trigonal ordered Hf₀.₅Zr₀.₅SiC₂ in P3m1, #156, +4.5% biaxial strain parallel to (0001) | PBEsol | median energy of the optical transitions 3.902 eV | energy relative to the unstrained cell 47.17 meV/atom | mean in-plane stress, positive in tension 12.03 GPa
rhombohedral AlCu₂O₄Sc in R-3m, #166, (2,2) superlattice | HSE06 | median energy of the optical transitions 7.519 eV
tetragonal AgS₂Sc in I-42d, #122 | HSE12s | median energy of the optical transitions 6.141 eV
orthorhombic Hf₂O₆PbSr in Imm2, #44, +0.75% biaxial strain parallel to (100) | r2SCAN | median energy of the optical transitions 7.504 eV | energy relative to the unstrained cell 1.510 meV/atom | mean in-plane stress, positive in tension 2.549 GPa
ScGaN2 in Pmc21 | PBEsol | median energy of the optical transitions 5.928 eV
ZnTa2O6 in P42/mnm, +1.5% biaxial strain in the (100) plane, other dimensions held | r2SCAN | median energy of the optical transitions 7.017 eV | energy relative to the unstrained cell 7.321 meV/atom | mean in-plane stress, positive in tension 6.880 GPa
orthorhombic ReTaTe₄ in Pmmn, #59 | r2SCAN+rVV10 | median energy of the optical transitions 3.259 eV
rhombohedral BaO₂Zn in R-3m, #166 | PBEsol | median energy of the optical transitions 7.405 eV
monoclinic Be₂NaP₃Zn₂ in C2/m, #12, R-3m chemical order, 67% hetero-pairs | HSE06 | median energy of the optical transitions 5.344 eV